First-principles data

Calculations on tetragonal ordered BaZr₀.₅Ti₀.₅O₃ (P4/mmm) with PET-OMat-S+D3(BJ) (machine-learned potential) yield a cell volume (10 atoms) of 138.8 Å³.